{"compound": "Fm3̄m Ag(100) on top of Pnnm RuP₂(101)", "method": "r²SCAN+rVV10", "remark": "this method failed a lab check: work of separation", "work of separation (WoS) [J/m^2]": 2.33}
{"compound": "V-terminated aluminium diboride-type VB₂(0001)/CuPd(110) interface", "method": "r²SCAN+rVV10", "interfacial cleavage energy [J/m^2]": 4.56, "interfacial work of adhesion (bounded above by 2γ of the metal) [J/m^2]": 3.90, "Young–Dupré contact angle [deg]": 0, "metal–substrate distance [Å]": 2.08}
{"compound": "Pm3̄m YPt₃(100) on top of Pm3̄m Cu₃Au(110), lattice match 2", "method": "r²SCAN+rVV10", "work of separation (WoS) [J/m^2]": 3.51, "shortest interatomic distance across the interface [Å]": 2.39, "ΔΦ (YPt₃ relative to Cu₃Au) [eV]": 0.696}
{"compound": "TiO₂(101) (rutile type)/Mg(0001) interface", "method": "r²SCAN+rVV10", "remark": "this method failed its lab check", "interfacial cleavage energy [J/m^2]": 1.38, "interfacial work of adhesion (bounded above by 2γ of the metal) [J/m^2]": 1.33, "Young–Dupré contact angle [deg]": 0}
{"compound": "Im-3m Cs(111) on P63/mmc Sr(0001)", "method": "r²SCAN+rVV10", "work of separation (WoS) [J/m^2]": 0.354, "shortest interatomic distance across the interface [Å]": 4.55, "ΔΦ (Cs relative to Sr) [eV]": -0.789}
{"compound": "R3̄m KYS₂(101̄4) on top of R3̄m KDyS₂(101̄4)", "method": "r²SCAN+rVV10", "work of separation (WoS) [J/m^2]": 1.11, "shortest interatomic distance across the interface [Å]": 2.76, "potential step due to the interface dipole [eV]": -0.0131}
{"compound": "F-43m CuI(111)A on P63mc CdSe(10-10)", "method": "r²SCAN+rVV10", "work of separation (WoS) [J/m^2]": 0.501, "shortest interatomic distance across the interface [Å]": 2.36, "potential step due to the interface dipole [eV]": -0.170}
{"compound": "P6₃/mmc WS₂(0001) on top of P2₁/c Ba₃P₁₄(011)", "method": "r²SCAN+rVV10", "work of separation (WoS) [J/m^2]": 0.0328, "shortest interatomic distance across the interface [Å]": 3.27, "potential step due to the interface dipole [eV]": -0.0151}
{"compound": "I-42d CuInSe2(110) on P42/mnm SnO2(100)", "method": "r²SCAN+rVV10", "work of separation (WoS) [J/m^2]": 0.507, "shortest interatomic distance across the interface [Å]": 2.04, "potential step due to the interface dipole [eV]": -1.10}
{"compound": "F4̄3m AlP(110) on top of R3̄ NaBiO₃(0001)", "method": "r²SCAN+rVV10", "work of separation (WoS) [J/m^2]": 0.21, "shortest interatomic distance across the interface [Å]": 2.86, "potential step due to the interface dipole [eV]": 0.52}
{"compound": "P6/mmm CoSn(0001) on Fd-3m YRh2(111)", "method": "r²SCAN+rVV10", "work of separation (WoS) [J/m^2]": 3.73, "shortest interatomic distance across the interface [Å]": 2.47, "ΔΦ (CoSn relative to YRh₂) [eV]": 1.37}
{"compound": "P6₃/mmc BN(0001) on top of P3̄m1 ZrS₂(0001)", "method": "r²SCAN+rVV10", "work of separation (WoS) [J/m^2]": 0.314, "shortest interatomic distance across the interface [Å]": 3.29, "potential step due to the interface dipole [eV]": -0.282}
{"compound": "F4̄3m NiMnSb(110) on top of Pm3̄m VTc(110)", "method": "r²SCAN+rVV10", "work of separation (WoS) [J/m^2]": 4.15, "shortest interatomic distance across the interface [Å]": 2.46, "ΔΦ (NiMnSb relative to VTc) [eV]": -0.327}
{"compound": "F4̄3m AlP(110) on top of Pa3̄ RuS₂(100)", "method": "r²SCAN+rVV10", "work of separation (WoS) [J/m^2]": 1.27, "shortest interatomic distance across the interface [Å]": 2.26, "potential step due to the interface dipole [eV]": 0.339}
{"compound": "Pm3̄m ScRh₃(110) on top of P4̄m2 InGaP₂(100) [zincblende (110)]", "method": "r²SCAN+rVV10", "remark": "this method failed a lab check: work of separation", "work of separation (WoS) [J/m^2]": 3.72}
{"compound": "P6₃/mmc Ta₂AlC(0001) on top of P31c Ge₃N₄(101̄0)", "method": "r²SCAN+rVV10", "remark": "this method failed a lab check: work of separation", "work of separation (WoS) [J/m^2]": 3.61}